Simulation summary

We ran r2SCAN+rVV10 on Cm ScAl3N4(010) [wurtzite (11-20)] on P63mc ZnO(11-20) and found that its work of separation W_sep is 3.71 J/m^2, its shortest film–substrate distance is 1.84 Å and its interface dipole Δ is -0.832 eV.
We ran r2SCAN+rVV10 with HSE06 band edges on substitutional O on the S site in delta-GeS2 (Wyckoff site 32g, x = 0.03, y = 0.01, z = 0.88) (remark: further charges may be stable) and found that its E(1+/0) - E_VBM is 0.06 eV and its E_CBM - E(1+/0) is 3.30 eV.
When Mg6AuGa5 in Cmmm is calculated with r2SCAN, the DOS at EF with SOC is 0.30 per eV per atom.
When Cr23C6-type Ni23B6 is calculated with r2SCAN, the log-log slope of magnetic moment versus volume is 2.21 and the bulk modulus (K) is 238 GPa.
We ran r2SCAN on Rb2Na2IrO4 in P21/c and found that its shortest Ir–O bond length is 1.91 Å, its shortest Na–O bond length is 2.31 Å and its shortest Rb–O bond length is 2.77 Å.
When melt-quenched amorphous Si-Zn-Al-O (cation ratio Si:Zn:Al = 63:25:12) is calculated with r2SCAN+rVV10 (remark: a learned potential made the glass), the 300 K min. thermal conductivity (Cahill-Pohl) is 0.97 W/mK, the high-temperature k_min from the Cahill model is 1.1 W/mK, the P-wave velocity VP is 5.25 km s⁻¹ and the transverse sound velocity is 3.06 km s⁻¹.
When a scandium trialuminide (110)/tin dioxide (100) junction is calculated with r2SCAN+rVV10, the shortest film–substrate distance is 1.75 Å and the interface dipole Δ is -2.44 eV.
When SbSeI in P3m1 is calculated with PET-OMAD-S+D3(BJ) (machine-learned potential), the average κL at room temperature is 2.420 W/mK, the 300 K lattice thermal conductivity (LTC) transverse to the c axis is 2.965 W/mK, the c-axis lattice thermal conductivity at room temperature is 1.330 W/mK and the mean κ_lat of the monoisotopic crystal at room temperature is 2.435 W/mK.
We ran r2SCAN+rVV10 on Ba2Ag2TeSe2 in C2/m and found that its principal component of the electric field gradient at the silver site is 12.4 ×10²¹ V/m², its EFG asymmetry (Ag) is 0.49, its principal component of the electric field gradient at the barium site is -3.81 ×10²¹ V/m², its EFG asymmetry (Ba) is 0.28, its absolute value of eQV_zz/h at the barium nucleus is 21.8 MHz and its Ba NQR frequency ν_NQR (highest line) is 11.0 MHz.
We ran r2SCAN on La2MgZn6 in P-3m1 and found that its average Bader charge of La is 1.28 e, its average Bader charge of Mg is 1.35 e and its average Bader charge of Zn is -0.65 e.
We ran r2SCAN on SrCuBe2F8 in C2/m and found that its electron mass parallel to the b-axis is 15 m_0.
We ran r2SCAN on BiTiBO5 in C2/c and found that its linear pressure coefficient of Eg is -4.1 meV/GPa, its computed derivative of the band gap with respect to ln V is 0.70 eV, its computed volume deformation potential of the minimum direct band gap is 0.63 eV and its bulk modulus (K) is 173 GPa.
When PaI5Br in Imm2 is calculated with r2SCAN+rVV10, the μ_0M_s is 0.005 T and the spin polarization of the density of states at the Fermi level is 43 %.
When a neutral N vacancy defect in Ti3AuN in Pm-3m (periodic cell with 35 atoms) is calculated with PBEsol, the electronic density of states near the Fermi level (within about 0.4 eV) is 0.966 states/eV per atom, the net μ_spin per cell is 0.000 Bohr magnetons and the max. atomic spin moment ms is 0.000 Bohr magnetons.
We ran PBEsol on CaIn2PbI3Br3 in P1 and found that its static dielectric constant κ is 15.
We ran r2SCAN on Y3Cu9Al2(100) surface in Immm and found that its surface formation energy is 1.5 J/m^2.
We ran r2SCAN on CaY2O4(100) surface in I-42d (remark: may be polar) and found that its surface formation energy is 1.8 J/m^2.
When Y4IrIn(111) surface in F-43m (outermost layer 3 Y, subsurface In) is calculated with r2SCAN, the workfunction is 3.0 eV.
When MnHgCl2 in C2/m (+2.4% biaxial strain parallel to (010)) is calculated with LDA, the net spin moment is 0.0 μB per atom.
We ran r2SCAN on Ta4Ir in I4/m and found that its computed electronic band gap is 0.0 eV.
We ran r2SCAN on Ti4SbPN2 in P-6m2 and found that its B0 is 177 GPa.
We ran SevenNet-0 (machine-learned potential) on Al3GaPAsSb2 in Amm2 and found that its G_Hill is 20.63 GPa, its polycrystalline Young's modulus (Hill) is 55.03 GPa, its maximum zone-centre vibrational frequency of the computational cell is 352.2 1/cm, its ΔE_mix vs. Amm2 Ga4PAsSb2 and Amm2 Al4PAsSb2 is -2.038 meV per atom, its Poisson's ratio from the Hill-averaged bulk and shear moduli is 0.334 and its Vickers hardness (empirical model) is 3.115 GPa.
When Ag in Fm-3m (+1.5% biaxial strain in the (110) plane, other dimensions held) is calculated with r2SCAN+D3(BJ), the electronic density of states near the Fermi level (within about 0.2 eV) is 0.264 states/eV per atom and the mean Fermi velocity ⟨vF⟩ is 14.56 10⁵ m/s.
We ran r2SCAN with HSE06 band edges on substitutional Ba on the Rb site in Rb2SbB3O8 in P21/c (4e site (0.21, 0.1, 0.42)) and found that its E(1+/1-) - E_VBM is 4.03 eV and its E_CBM - E(1+/1-) is 1.65 eV.
We ran DD-RSH-CAM on antisite Hg on the S sublattice in MgHgS2 in P3m1 (site at 0 0 0.63, multiplicity 1, Wyckoff letter a) and found that its E(2+/0) - E_VBM is 1.93 eV and its E_CBM - E(2+/0) is 0.38 eV.
When Rb2MgI3Cl in Immm is calculated with DD-r2SCANH, the computed smallest valence-to-conduction band gap at the same k-point is 5.869 eV.
When holes in the valence band of InSe in I4/mmm is calculated with HSE06 + spin-orbit coupling, the S (300 K, doping 1e+18 cm⁻³) is 136 μV/K, the S (300 K, doping 1e+19 cm⁻³) is 223 μV/K, the S (300 K, doping 1e+20 cm⁻³) is 85 μV/K and the S (300 K, doping 1e+21 cm⁻³) is 34 μV/K.
When C10H6F2AuI4N2 in P-1 is calculated with rev-vdW-DF2 (remark: doubtful: it includes the strain energy of another functional's geometry), the ΔEf is -0.1 eV per atom.
We ran r2SCAN with HSE06 band edges on a La vacancy defect in La2NBr2F in Ibam (at the chemical potential limit most favorable to the defect) (remark: further charges may be stable) and found that its energy of formation for net charge -3 with the electron chemical potential at the VBM is 10.27 eV.
We ran PBEsol on GaAlPAs in Pmm2 (-3% biaxial strain parallel to (001)) and found that its atomic volume is 21 Å3/atom.
When NbAl3B8 in P6/mmm is calculated with r2SCAN with the coupling to phonons, the r2SCAN Sommerfeld coefficient is 8.40 mJ/(mol K²).
When BaSiN2 in I-42d is calculated with PBEsol, the θD from the mean sound velocity is 389.5 K.